Computed values

Q: What does r2SCAN+rVV10 give for CsYSe4 (space group P4/nbm) (at T = 600 K)?
A: The cubic force at classical thermal amplitudes (% of harmonic) is 29, the percent 4-phonon contribution to τ⁻¹ of heat-carrying phonons is 12 and the tunnelling contribution as a percentage of thermal conductivity is 17.

Q: What does r2SCAN+rVV10 give for Cd3BeSe4 (space group P-43m) (at T = 300 K)?
A: The cubic force at classical thermal amplitudes (% of harmonic) is 21, the percent 4-phonon contribution to τ⁻¹ of heat-carrying phonons is 20 and the tunnelling contribution as a percentage of thermal conductivity is 3.

Q: What does r2SCAN+U give for MnTi2O5 (space group Cmcm) (at 300 K)?
A: The cubic force at classical thermal amplitudes (% of harmonic) is 14, the percent 4-phonon contribution to τ⁻¹ of heat-carrying phonons is 9 and the tunnelling contribution as a percentage of thermal conductivity is 11.

Q: What does r2SCAN+U give for Mg2SnVO6 (space group P1) (at T = 300 K)?
A: The cubic force at classical thermal amplitudes (% of harmonic) is 15, the percent 4-phonon contribution to τ⁻¹ of heat-carrying phonons is 3 and the tunnelling contribution as a percentage of thermal conductivity is 4.

Q: What does r2SCAN give for ordered ZnSe0.2S0.8 (space group I-4m2) (at T = 600 K)?
A: The cubic force at classical thermal amplitudes (% of harmonic) is 29, the percent 4-phonon contribution to τ⁻¹ of heat-carrying phonons is 25 and the tunnelling contribution as a percentage of thermal conductivity is 3.

Task: estimate the r2SCAN result for β-zirconium molybdate (at T = 300 K).
Answer: cubic force at classical thermal amplitudes (% of harmonic) 14, percent 4-phonon contribution to τ⁻¹ of heat-carrying phonons 22 and tunnelling contribution as a percentage of thermal conductivity 21

Q: What does r2SCAN+rVV10 give for Bi3InSn2Se8 (space group C2/m) (at T = 300 K)?
A: The cubic force at classical thermal amplitudes (% of harmonic) is 21, the percent 4-phonon contribution to τ⁻¹ of heat-carrying phonons is 11 and the tunnelling contribution as a percentage of thermal conductivity is 21.

Q: What does r2SCAN+U give for Ni3VO4(AsO4) (space group C2/m) (at T = 600 K)?
A: The cubic force at classical thermal amplitudes (% of harmonic) is 22, the percent 4-phonon contribution to τ⁻¹ of heat-carrying phonons is 6 and the tunnelling contribution as a percentage of thermal conductivity is 10.